First-principles data

Calculations on a ThCr2Si2-type SrPd₂Sb₂(001) slab (I4/mmm) (Sr termination above Sb and, on the other side, Sb termination above 2 Pd) with r2SCAN yield a surface energy averaged over both terminations of 0.76 J/m^2 and an isotropic part of the mean tensile surface stress of 0.4 N/m.

With SevenNet-l3i5 (machine-learned potential), we obtain for ordered SrSb₂.₅As₀.₅ (Cm) a v_t (polycrystal) of 1.376 km s⁻¹ and a Debye temperature from elastic constants of 143.2 K.

Calculations on C₁₄H₃₀N₄O₁₀ (P1̄) with r2SCAN+rVV10 yield an electron effective mass of 31.00 m0.

Calculations on AgAu (P4/nmm) ((2,2) superlattice) with LDA yield an average volume per atom of 16.6 Å3/atom.

With r2SCAN with HSE06 band edges, we obtain for nickel replacing titanium in rhombohedral BaTiO₃ a number of unpaired electrons (q = +2) of 0.00, a number of unpaired electrons (q = 0) of 0.00 and a number of unpaired electrons (q = -2) of 2.

Calculations on a Li₂Ca₆Zn(133) slab (Fmmm) with r2SCAN yield a vacuum work function of 2.98 eV.

Calculations on Hf3Cu2Zn9 (Immm) with r2SCAN yield an EFG V_zz (Cu) of -1.36 ×10²¹ V/m², an EFG asymmetry parameter η at the Cu site of 0.16, a magnitude of the Cu quadrupole coupling constant of 7.23 MHz and a maximum copper nuclear quadrupole resonance (NQR) frequency of 3.63 MHz.

With HSE06, we obtain for K₂NaGeOF₅ (I4mm) an enthalpy of formation of -2.64 eV/atom.

With r2SCAN, we obtain for Pd₃AgAu₄ (I4/mmm) an elastic shear modulus of 38.1 GPa, a Young's modulus of elasticity of 106 GPa, a transverse contraction ratio of 0.39, a D_calc of 15.3 g cm⁻³, a bulk modulus (K) of 158 GPa and an elastic anisotropy index Aᵁ of 1.7.

With r2SCAN, we obtain for Li₂GaBS₄ (I4̄) a m_e* (DOS) of 0.47 m0, a conduction-band effective DOS at 300 K of 8e+18 cm⁻³, a CB1–CB2 separation of 0.79 eV, an effective mass (holes) of 0.78 m0, a density-of-states mass m_d* for holes of 0.73 m0 and an effective DOS N_v (T = 300 K) of 1.6e+19 cm⁻³.

Calculations on LiUO₂(BO₃) (P2₁/c) with r2SCAN yield a vibrational Helmholtz free energy at 50 K of 84 meV atom⁻¹, a vibrational Helmholtz free energy at 100 K of 82 meV atom⁻¹, a vibrational Helmholtz free energy at 200 K of 74 meV atom⁻¹, a vibrational Helmholtz free energy at 298 K of 58 meV atom⁻¹, a vibrational Helmholtz free energy at 600 K of -23 meV atom⁻¹ and a vibrational Helmholtz free energy at 1000 K of -183 meV atom⁻¹.

Calculations on In4AlP4Sb (Imm2) (+1.5% uniaxial strain along [010]) with HSE06 yield a lowest q = 0 optical phonon frequency ν_opt (minus sign if imaginary) of 42.19 cm^-1.